DFT results

chalcopyrite AgInSe2 (I-42d), electrons / HSE06 + spin-orbit coupling / Seebeck coefficient α for a doping density of 1e+18/cm³ at 300 K: -203 μV/K / Seebeck coefficient α for a doping density of 1e+19/cm³ at 300 K: -68 μV/K
Ag₃CuIn₄Te₈ (P4̄, tetragonal), positive charge carriers (holes) / r²SCAN + spin-orbit coupling (remark: The undoped crystal's own electrons and holes change the coefficient by 10 μV/K or more up to 10¹⁸ per cm³ at 600 K and up to 10¹⁹ at 900 K, and the second set's often at heavier doping and lower temperature too. Those values, of which some even have their sign reversed, hang on the gap, and on giving electrons and holes the same relaxation time. r2SCAN usually makes a gap too narrow. HSE06 gives these bands a gap of 0.77 eV) / Seebeck coefficient α for a doping density of 1e+18/cm³ at 300 K: 453 μV/K / Seebeck coefficient α for a doping density of 1e+19/cm³ at 300 K: 261 μV/K / Seebeck coefficient α for a doping density of 1e+20/cm³ at 300 K: 101 μV/K / Seebeck coefficient α for a doping density of 1e+21/cm³ at 300 K: 29 μV/K